formula	symmetry	method	remark	result
Hg8SSe7	P3m1, trigonal	GGA-PBEsol	-	volume of the unit cell 454.6 Å³; number of formula units Z 1
Cd2ZnSeTe2	C222, orthorhombic	optPBE-vdW	-	volume of the unit cell (Z = 2) 346.0 Å³; volume per atom 28.84 Å³
K3Na3Cd3Sn2PbS12	C2, monoclinic	GGA-PBEsol	doubtful: it relaxed to a cell whose proportions differ from the given one's by over 8%	volume of the unit cell (Z = 2) 1273 Å³
LaNiSn	P63/mmc, hexagonal	r²SCAN	doubtful: it relaxed to a cell whose proportions differ from the given one's by over 8%	volume of the unit cell 146.9 Å³; number of formula units Z 2
Ge5SSe3Te	R3m	PET-OMAD-S (machine-learned potential)	-	volume of the unit cell (hexagonal axes, 30 atoms) 668.1 Å³; volume per atom 22.27 Å³
Lu7InW8O32	C2, monoclinic	r²SCAN+U	-	volume of the unit cell 1130 Å³; number of atoms in the cell 96
Co2Al13Cd	Amm2, orthorhombic	GGA-PBE	-	volume of the unit cell 529.7 Å³; number of formula units Z 2; volume per atom 16.55 Å³
MgCdSSe	P3m1	GGA-PBEsol	-	volume of the unit cell 101.2 Å³; number of formula units Z 1
HfWAlC	P-6m2	PET-OMAD-S (machine-learned potential)	-	volume of the unit cell 115.1 Å³; number of formula units Z 2; volume per atom 14.39 Å³
Y2GaSi2	C2/m, monoclinic	r²SCAN-L	-	volume of the unit cell 202.9 Å³; number of atoms in the cell 10
NbV3Se10	P1, triclinic	r²SCAN	-	volume of the unit cell (Z = 1) 304.0 Å³
Fe2Au6Li	C2/m, monoclinic	MACE-MPA-0 (machine-learned potential)	-	volume of the unit cell 294.1 Å³; number of atoms in the cell 18